Computed values

Calculations on Cs2Cd3Te4 (Ibam) with r²SCAN+rVV10 yield an energy above hull of 0.0 meV/atom, a cohesive energy of 2.60 eV/atom, a density of 5.42 g/cm³ and a formation energy with spin-orbit coupling of -0.866 eV/atom. Experiment gives Cs2Cd3Te4 (phase not stated) a density of 5.54 g/cm³.